Task: estimate the r²SCAN+rVV10 result for Mn3Rh3PdSn [R3m].
Answer: conventional cell volume (hexagonal axes, 24 atoms) 353.3 Å³

Q: What does DFT-PBEsol give for szomolnokite (FeSO<sub>4</sub>·H<sub>2</sub>O) [C2/c]?
A: The unit cell volume is 362.5 Å³ and the number of formula units Z is 4.